Na3Tl2I5 (R-3m); r2SCAN+rVV10 shifted to the HSE06 gap; direct-transition absorption onset at α = 1 × 10⁴ cm⁻¹: 3.82 eV; computed absorption onset relative to the band gap: 0.36 eV; direct-transition absorption onset at α = 10 × 10⁴ cm⁻¹: 4.32 eV; direct contribution to the absorption coefficient at 589 nm: 0.00 per μm; ideal solar cell efficiency for a 0.5 μm thick absorber with direct absorption only: 0.4 %
LaTiF6 (Immm); r2SCAN+U shifted to the HSE06 gap; direct-transition absorption onset at α = 1 × 10⁴ cm⁻¹: 3.31 eV; computed absorption onset relative to the band gap: 0.21 eV; direct-transition absorption onset at α = 10 × 10⁴ cm⁻¹: 5.99 eV; direct contribution to the absorption coefficient at 589 nm: 0.00 per μm; ideal solar cell efficiency for a 0.5 μm thick absorber with direct absorption only: 0.5 %
Na2S2O7 (P-1); r2SCAN shifted to the HSE06 gap; direct-transition absorption onset at α = 1 × 10⁴ cm⁻¹: 8.50 eV; computed absorption onset relative to the band gap: 1.11 eV; direct-transition absorption onset at α = 10 × 10⁴ cm⁻¹: 9.26 eV; direct contribution to the absorption coefficient at 589 nm: 0.00 per μm; ideal solar cell efficiency for a 0.5 μm thick absorber with direct absorption only: 0.0 %
BaSr2PbBr8 (Pmmm); r2SCAN shifted to the HSE06 gap + spin-orbit coupling; direct-transition absorption onset at α = 1 × 10⁴ cm⁻¹: 3.79 eV; computed absorption onset relative to the band gap: 0.06 eV; direct-transition absorption onset at α = 10 × 10⁴ cm⁻¹: 3.93 eV; direct contribution to the absorption coefficient at 589 nm: 0.00 per μm; ideal solar cell efficiency for a 0.5 μm thick absorber with direct absorption only: 0.3 %
PbUO2(SeO3)2 (Pmc21); r2SCAN shifted to the HSE06 gap; direct-transition absorption onset at α = 1 × 10⁴ cm⁻¹: 3.77 eV; computed absorption onset relative to the band gap: 0.22 eV; direct-transition absorption onset at α = 10 × 10⁴ cm⁻¹: 3.92 eV; direct contribution to the absorption coefficient at 589 nm: 0.00 per μm; ideal solar cell efficiency for a 0.5 μm thick absorber with direct absorption only: 0.5 %
BaAl4S7 (Pmn21); r2SCAN shifted to the HSE06 gap; direct-transition absorption onset at α = 1 × 10⁴ cm⁻¹: 4.58 eV; computed absorption onset relative to the band gap: 0.43 eV; direct-transition absorption onset at α = 10 × 10⁴ cm⁻¹: 4.98 eV; direct contribution to the absorption coefficient at 589 nm: 0.00 per μm; ideal solar cell efficiency for a 0.5 μm thick absorber with direct absorption only: 0.0 %
CsKNa2I4 (P2/m); r2SCAN+rVV10 shifted to the HSE06 gap; direct-transition absorption onset at α = 1 × 10⁴ cm⁻¹: 4.70 eV; computed absorption onset relative to the band gap: 0.05 eV; direct-transition absorption onset at α = 10 × 10⁴ cm⁻¹: 5.55 eV; direct contribution to the absorption coefficient at 589 nm: 0.00 per μm; ideal solar cell efficiency for a 0.5 μm thick absorber with direct absorption only: 0.0 %
C19H13IN2O2 (P21); r2SCAN+rVV10 shifted to the HSE06 gap; direct-transition absorption onset at α = 1 × 10⁴ cm⁻¹: 3.46 eV; computed absorption onset relative to the band gap: 0.00 eV; direct-transition absorption onset at α = 10 × 10⁴ cm⁻¹: 3.51 eV; direct contribution to the absorption coefficient at 589 nm: 0.00 per μm; ideal solar cell efficiency for a 0.5 μm thick absorber with direct absorption only: 1.0 %
YAmV2O8 (I-4m2); r2SCAN shifted to the HSE06 gap; direct-transition absorption onset at α = 1 × 10⁴ cm⁻¹: 2.95 eV; computed absorption onset relative to the band gap: 0.06 eV; direct-transition absorption onset at α = 10 × 10⁴ cm⁻¹: 4.27 eV; direct contribution to the absorption coefficient at 589 nm: 0.00 per μm; ideal solar cell efficiency for a 0.5 μm thick absorber with direct absorption only: 2.9 %
CaHfV2O8 (I-4m2); r2SCAN shifted to the HSE06 gap; direct-transition absorption onset at α = 1 × 10⁴ cm⁻¹: 4.46 eV; computed absorption onset relative to the band gap: 0.37 eV; direct-transition absorption onset at α = 10 × 10⁴ cm⁻¹: 4.94 eV; direct contribution to the absorption coefficient at 589 nm: 0.00 per μm; ideal solar cell efficiency for a 0.5 μm thick absorber with direct absorption only: 0.0 %
FeHP2O7 (P21/c); r2SCAN+U shifted to the HSE06 gap; direct-transition absorption onset at α = 1 × 10⁴ cm⁻¹: 4.05 eV; computed absorption onset relative to the band gap: 0.08 eV; direct-transition absorption onset at α = 10 × 10⁴ cm⁻¹: 4.24 eV; direct contribution to the absorption coefficient at 589 nm: 0.00 per μm; ideal solar cell efficiency for a 0.5 μm thick absorber with direct absorption only: 0.0 %
C13H23BrO (P21); r2SCAN+rVV10 shifted to the HSE06 gap; direct-transition absorption onset at α = 1 × 10⁴ cm⁻¹: 6.12 eV; computed absorption onset relative to the band gap: 0.57 eV; direct-transition absorption onset at α = 10 × 10⁴ cm⁻¹: 7.44 eV; direct contribution to the absorption coefficient at 589 nm: 0.00 per μm; ideal solar cell efficiency for a 0.5 μm thick absorber with direct absorption only: 0.0 %
Ca2NiTa2O8 (C2/c); r2SCAN+U shifted to the HSE06 gap; direct-transition absorption onset at α = 1 × 10⁴ cm⁻¹: 5.28 eV; computed absorption onset relative to the band gap: 0.49 eV; direct-transition absorption onset at α = 10 × 10⁴ cm⁻¹: 5.58 eV; direct contribution to the absorption coefficient at 589 nm: 0.00 per μm; ideal solar cell efficiency for a 0.5 μm thick absorber with direct absorption only: 0.0 %
K3Mg2ZnF9 (P-3m1); r2SCAN shifted to the HSE06 gap; direct-transition absorption onset at α = 1 × 10⁴ cm⁻¹: 9.47 eV; computed absorption onset relative to the band gap: 0.95 eV; direct-transition absorption onset at α = 10 × 10⁴ cm⁻¹: 9.78 eV; direct contribution to the absorption coefficient at 589 nm: 0.00 per μm; ideal solar cell efficiency for a 0.5 μm thick absorber with direct absorption only: 0.0 %
KNa2AlH6 (R3); r2SCAN shifted to the HSE06 gap; direct-transition absorption onset at α = 1 × 10⁴ cm⁻¹: 4.70 eV; computed absorption onset relative to the band gap: 0.84 eV; direct-transition absorption onset at α = 10 × 10⁴ cm⁻¹: 5.09 eV; direct contribution to the absorption coefficient at 589 nm: 0.00 per μm; ideal solar cell efficiency for a 0.5 μm thick absorber with direct absorption only: 0.0 %
AmCm3(PO4)4 (Cm); r2SCAN shifted to the HSE06 gap; direct-transition absorption onset at α = 1 × 10⁴ cm⁻¹: 5.06 eV; computed absorption onset relative to the band gap: 1.50 eV; direct-transition absorption onset at α = 10 × 10⁴ cm⁻¹: 7.72 eV; direct contribution to the absorption coefficient at 589 nm: 0.00 per μm; ideal solar cell efficiency for a 0.5 μm thick absorber with direct absorption only: 0.1 %